| crystal | space group | system | theory | remark | result |
|---|---|---|---|---|---|
| Al₂CS | P-4m2, No. 115 | substitutional erbium impurity at the aluminum site (Er_{Al}), in the growth that favours it most | r²SCAN with HSE06 band edges | - | defect formation energy E^f for a mid-gap Fermi level 2.61 eV |
| MgGa2S4 | I-4 | - | r²SCAN | - | highest thickness-shear piezoelectric coupling K² 1.9 %; maximum clamped-film piezoelectric constant e31,f 0.27 C m⁻²; maximum piezoelectric energy-harvesting figure of merit (FOM) 0.98 GPa |
| Nb₅Cu₄Si₄ | I4/m, No. 87 | interchange of one Cu atom and one Si atom, charge: 0 | r²SCAN | - | formation energy of a close antisite pair 2.05 eV |
| CaAg6Ge2 | P4/mmm | - | r²SCAN | - | orbital-resolved DOS at EF for Ca 3d (eV⁻¹ per Ca atom) 0.27; orbital-resolved DOS at EF for Ag 4d (eV⁻¹ per Ag atom) 0.053; orbital-resolved DOS at EF for Ge 4s (eV⁻¹ per Ge atom) 0.084; orbital-resolved DOS at EF for Ge 4p (eV⁻¹ per Ge atom) 0.40 |
| Na₂MoReO₆ | P2₁/c, No. 14 | - | r²SCAN | - | Weiss temperature -459 K |
| Fe₆Sc₂N | P4/mmm, No. 123 | - | PBEsol | - | magnetic moment per atom 1.05 Bohr magnetons per atom |
| Fr3Cu3As2 | R-3m | neutral H interstitial, 32-atom cell | r²SCAN | - | greatest distance moved by any host atom 0.471 angstrom |
| Hg₃SiS₂F₆ | P-3m1, No. 164 | - | r²SCAN and r²SCAN+rVV10 | has imaginary modes | high-frequency dielectric constant ε∞ 3.81; index of refraction (n) 1.95; refractive index anisotropy (Δn) 0.327; reflectivity below the band gap 0.104; electronic polarizability αe 23.5 Å³ per formula unit; highest longitudinal-optic (LO) polar mode frequency 763 cm^-1 |
| NbAs₂(10-1) surface | C2/m, No. 12 | outermost layer As, subsurface As and Nb | r²SCAN | - | surface formation energy 1.06 J m-2 |
| Ba₂SiGeN₄ | I-4, No. 82 | - | PBEsol | - | median optical transition energy 6.473 eV; mixing energy relative to BaSiN₂ and BaGeN₂ in the I-42d structure 10.14 meV/atom |
| MgZnSn₂As₄ | I-4, No. 82 | vacant arsenic site (Va_{As}), in the growth that favours it most | r²SCAN+rVV10 with HSE06 band edges | - | formation energy in the +1 charge state with the Fermi level at the valence band maximum 1.34 eV; formation energy in the 0 charge state with the Fermi level at the valence band maximum 1.64 eV; formation energy in the -1 charge state with the Fermi level at the valence band maximum 2.20 eV |
| AmSF | P4/nmm, No. 129 | - | r²SCAN | - | magnetic moment per atom 2.00 Bohr magnetons per atom |